Mg2SnGeN4 (space group Pmn21), Al on Ge's site, in equilibrium with the phases into which the crystal would decompose
functional: r²SCAN with HSE06 band edges
remark: further charges may be stable
defect formation energy with E_F halfway between the VBM and CBM: 0.98 eV

Cs2Ti2NbTe5 (space group P-6m2), double counting: fixed, bands: r2scan, kelvin: 600
functional: r²SCAN+DMFT at 600 K with no U on the anions and a fixed double counting
magnetic-ion contribution to the states at the poorer edge of the DMFT gap (0 if there is no gap or a wide band sets it): 0.00 %